First-principles data

Task: estimate the r2SCAN result for MgCd2ZnSb4 (P21).
Answer: conventional cell volume (16 atoms) 446.7 Å³

Task: estimate the HSE06 result for trigonal LuO₄Y (P3m1).
Answer: unit cell volume (6 atoms) 79.38 Å³

Task: estimate the MACE-MPA-0 (machine-learned potential) result for monoclinic AgLa₂OP₂ (C2/m).
Answer: conventional cell volume (Z = 4) 507.8 Å³

Q: What does LDA give for NbSBr2 (C2)?
A: The unit cell volume (16 atoms) is 391.1 Å³.

Q: What does PBEsol give for trigonal Mo₃N₄Ti (P3̄m1)?
A: The cell volume (Z = 1) is 77.69 Å³ and the volume per atom is 9.712 Å³.

Task: estimate the HSE06 result for orthorhombic CuGeTe (Pmn2₁).
Answer: volume of the conventional unit cell (Z = 2) 128.2 Å³

Task: estimate the r2SCAN result for tetragonal Bi₂LaO₄Se (P4/mmm).
Answer: cell volume (8 atoms) 147.1 Å³ and volume per atom 18.39 Å³

Q: What does r2SCAN+D3(BJ) give for orthorhombic BGa₃NP₃ (Amm2)?
A: The unit cell volume is 251.1 Å³ and the number of atoms in the cell is 16.

Q: What does PBEsol give for Li8H6O6BrCl (Pm)?
A: The cell volume (Z = 1) is 250.1 Å³.

Task: estimate the PBEsol result for ω-Fe (P6/mmm) (remark: doubtful).
Answer: unit cell volume 30.99 Å³ and number of atoms in the cell 3

Q: What does HSE06 give for post-perovskite CaIrO₃?
A: The unit cell volume (Z = 4) is 225.3 Å³ and the volume per atom is 11.26 Å³.

Task: estimate the r2SCAN+rVV10 result for monoclinic CsF₈OP (P2₁/m).
Answer: unit cell volume (Z = 2) 343.2 Å³

Task: estimate the PBEsol result for orthorhombic BaSr₂Zn₄ (Immm).
Answer: volume of the unit cell (Z = 2) 400.6 Å³

Task: estimate the rev-vdW-DF2 result for monoclinic Cl₂Te₂Zr (C2/m).
Answer: unit-cell volume 563.0 Å³, number of formula units Z 4 and volume per atom 28.15 Å³

Q: What does r2SCAN+rVV10 give for orthorhombic OsSbTe (Pbca)?
A: The unit cell volume is 529.0 Å³, the number of atoms in the cell is 24 and the volume per atom is 22.04 Å³.

Task: estimate the r2SCAN result for monoclinic AlInPSb (Pm).
Answer: cell volume 218.5 Å³ and number of atoms in the cell 8